Calculated properties

When AlSF (P42/mmc) is calculated with r2SCAN, the cell volume (6 atoms) is 84.48 Å³ and the volume per atom is 14.08 Å³.
When monoclinic NaNiO2 is calculated with PET-OMat-S (machine-learned potential), the cell volume (8 atoms) is 81.83 Å³.
When tetragonal MgCdSe2 (I-42d, tetragonal) is calculated with rSCAN, the cell volume is 439.4 Å³ and the number of atoms in the cell is 16.
When tetragonal Rb2MnCl4 (I4/mmm, tetragonal) is calculated with r2SCAN+rVV10, the cell volume (14 atoms) is 401.7 Å³.
When orthorhombic In3NPAs (Imm2, orthorhombic) is calculated with r2SCAN, the cell volume is 272.4 Å³ and the number of formula units Z is 2.
When orthorhombic Ta2NbAl9 (Fmmm, orthorhombic) is calculated with r2SCAN-L, the cell volume (Z = 4) is 748.0 Å³.
When monoclinic BaNb3O7N (Cm, monoclinic) is calculated with r2SCAN, the cell volume is 722.4 Å³ and the number of formula units Z is 4.
When tetragonal MgAl2Te4 (P-42m, tetragonal) is calculated with PBEsol, the cell volume is 221.4 Å³, the number of formula units Z is 1 and the volume per atom is 31.62 Å³.
When PaIr3B2 (P4/mmm) is calculated with r2SCAN, the cell volume is 90.78 Å³ and the number of formula units Z is 1.
We ran r2SCAN on orthorhombic Mg6NbO8 (Cmmm, orthorhombic) and found that its cell volume (60 atoms) is 616.8 Å³.
We ran r2SCAN on hexagonal Zr4SiC3 (P63/mmc, hexagonal) and found that its cell volume (16 atoms) is 235.0 Å³ and its volume per atom is 14.69 Å³.
When orthorhombic AgVMoS4 (Cmcm, orthorhombic) is calculated with r2SCAN+rVV10, the cell volume (56 atoms) is 1026 Å³.
We ran LDA on zinc-blende AlSb and found that its cell volume (8 atoms) is 230.5 Å³ and its volume per atom is 28.82 Å³.
We ran MACE-MPA-0 (machine-learned potential) on tetragonal Y5Sc4In4 (I4/m, tetragonal) and found that its cell volume (Z = 2) is 708.0 Å³ and its volume per atom is 27.23 Å³.
We ran MACE-MPA-0 (machine-learned potential) on orthorhombic Zr3Hf2TiGe2P (Ama2, orthorhombic) and found that its cell volume is 665.0 Å³ and its number of formula units Z is 4.
We ran vdW-DF-C09 on trigonal PbAg2S2 (P-3m1, trigonal) and found that its cell volume is 107.7 Å³ and its number of formula units Z is 1.
We ran r2SCAN+rVV10 on orthorhombic Ta3NbSiTe4 (Pbam, orthorhombic) and found that its cell volume (Z = 4) is 945.0 Å³ and its volume per atom is 26.25 Å³.
We ran r2SCAN on Mg3RuPd2In3 (P-62m) and found that its cell volume is 166.7 Å³, its number of formula units Z is 1 and its volume per atom is 18.52 Å³.
We ran r2SCAN on orthorhombic RbCeOSe (Pmm2, orthorhombic) and found that its cell volume is 126.6 Å³, its number of atoms in the cell is 4 and its volume per atom is 31.66 Å³.
We ran HSE06 on tetragonal Zr5GeTa2C2 (I4/mmm, tetragonal) and found that its cell volume is 357.5 Å³ and its number of formula units Z is 2.
We ran PBE+D3(BJ) on SnBiF (P3m1) and found that its cell volume is 64.98 Å³, its number of atoms in the cell is 3 and its volume per atom is 21.66 Å³.
We ran r2SCAN+rVV10 on monoclinic C15H18ClNO (P21, monoclinic) and found that its cell volume is 642.2 Å³ and its number of atoms in the cell is 72.
We ran r2SCAN on cubic TiIrPdCu (F-43m, cubic) and found that its cell volume (Z = 4) is 223.3 Å³.
We ran PBE on zinc-blende GaP and found that its cell volume (Z = 4) is 167.3 Å³.